DFT results

| compound | symmetry | functional | remark | result |
|---|---|---|---|---|
| KGeBiI6 | P312 | DFT (PBEsol) | - | unit cell volume 390.0 Å³; number of atoms in the cell 9; volume per atom 43.33 Å³ |
| TmMn3Pt8Si4 | R3m | DFT (PBE) | - | unit cell volume (hexagonal axes, 48 atoms) 742.1 Å³ |
| tetragonal HfTiNbSn | P4mm | DFT-LDA | - | unit cell volume 73.63 Å³; number of formula units Z 1; volume per atom 18.41 Å³ |
| monoclinic V2CrRh5 | Cm | r2SCAN meta-GGA | doubtful | unit cell volume (32 atoms) 431.7 Å³ |
| rhombohedral Cs6Rb8Si4Te3F24 | R-3m | r2SCAN meta-GGA | - | unit cell volume (hexagonal axes) 3390 Å³; number of formula units Z 3 |
| Li2Mn2GaTe5 | C2 | r2SCAN meta-GGA | - | unit cell volume (20 atoms) 611.2 Å³; volume per atom 30.56 Å³ |
| Li2AgSn | Fm-3m | r2SCAN meta-GGA | - | unit cell volume (Z = 4) 272.2 Å³ |
| rhombohedral Rb4Ce3PuSe8 | R-3m | r²SCAN+rVV10 | - | unit cell volume (hexagonal axes) 1567 Å³; number of atoms in the cell 48 |
| Bi11GaF36 | C2 | r²SCAN0 | - | unit cell volume 1235 Å³; number of formula units Z 2; volume per atom 12.86 Å³ |
| Hf3Ni2Si4 | C2/m | r2SCAN meta-GGA | - | unit cell volume (Z = 2) 267.9 Å³; volume per atom 14.89 Å³ |
| TeSe | Fddd | r²SCAN+rVV10 | - | unit cell volume (32 atoms) 1317 Å³; volume per atom 41.16 Å³ |
| tetragonal BaZn2Al2 | I4/mmm | r2SCAN meta-GGA | - | unit cell volume 227.9 Å³; number of atoms in the cell 10 |
| hexagonal ReO3 | P6_322 | DFT (PBEsol) | - | unit cell volume (Z = 2) 90.23 Å³ |
| orthorhombic NiMn2O4 | Fdd2 | r²SCAN+U | - | unit cell volume (56 atoms) 602.6 Å³ |
| monoclinic Sr2Pd | C2/m | r²SCAN+rVV10 | - | unit cell volume 427.6 Å³; number of formula units Z 4 |
| monoclinic Zn4SiS6 | Cc | AM05 | - | unit cell volume 859.2 Å³; number of atoms in the cell 44 |
| BaPbO2 | C2/c | r2SCAN meta-GGA | - | unit cell volume 320.8 Å³; number of formula units Z 4 |
| monoclinic BiAs6 | C2/m | DFT-LDA | - | unit cell volume 295.8 Å³; number of formula units Z 2 |
| tetragonal SiWO5 | I4mm | PET-OMAD-S (machine-learned potential) | - | unit cell volume 207.0 Å³; number of atoms in the cell 14 |
| orthorhombic GeSiO4 | Cmmm | PET-OMat-S (machine-learned potential) | - | unit cell volume 106.4 Å³; number of formula units Z 2 |
| cubic SnO2 | Fd-3m | r2SCAN meta-GGA | - | unit cell volume (48 atoms) 715.5 Å³; volume per atom 14.91 Å³ |
| hexagonal Mg14AlBi | P-6m2 | PET-MAD-S 1.6 (machine-learned potential) | - | unit cell volume 361.8 Å³; number of atoms in the cell 16 |
| trigonal La3Sb2S | P-3m1 | r²SCAN+rVV10 | - | unit cell volume (Z = 1) 188.6 Å³ |
| orthorhombic TaRuNiCu | Pmmm | DFT (PBEsol) | - | unit cell volume (4 atoms) 52.09 Å³ |
| hexagonal LuTlSSe | P-6m2 | SevenNet-l3i5 (machine-learned potential) | - | unit cell volume 216.0 Å³; number of formula units Z 2 |
| cubic Laves phase LaAl2 | - | AM05 | - | unit cell volume 522.5 Å³; number of formula units Z 8 |
| orthorhombic Sr2Sb2O7 | Cmcm | DFT (PBEsol) | - | unit cell volume 619.7 Å³; number of formula units Z 4; volume per atom 14.08 Å³ |
| rhombohedral SrSnO3 | R-3c | rigid-ion Morse (force field) | - | unit cell volume (hexagonal axes, Z = 6) 401.6 Å³ |
| Cs2PbBrI3 | Immm | MACE-MPA-0 (machine-learned potential) | - | unit cell volume 746.2 Å³; number of formula units Z 2 |
| In2BC2 | I4/mmm | optB88-vdW | - | unit cell volume (Z = 2) 140.6 Å³; volume per atom 14.06 Å³ |
| GaP | - | r2SCAN meta-GGA | - | unit cell volume (Z = 4) 162.1 Å³; volume per atom 20.26 Å³ |
| Ra2SmReO6 | Fm-3m | r2SCAN meta-GGA | - | unit cell volume 626.8 Å³; number of formula units Z 4 |